Formula, Symmetry, Functional, Result
Fe1 O7 P2 Sr1, "P2₁/c, No. 14", r2SCAN+U, single-crystal elastic constant C44 30.9 GPa; single-crystal elastic constant C55 44.0 GPa; single-crystal elastic constant C66 46.0 GPa; single-crystal elastic constant C15 11.8 GPa; single-crystal elastic constant C25 10.3 GPa; single-crystal elastic constant C35 0.7 GPa
Ce2 O11 Te4, "C2/c, No. 15", r2SCAN+U, single-crystal elastic constant C11 136 GPa; single-crystal elastic constant C12 30.3 GPa; single-crystal elastic constant C13 32.8 GPa; single-crystal elastic constant C22 89.3 GPa; single-crystal elastic constant C23 39.1 GPa; single-crystal elastic constant C33 67.4 GPa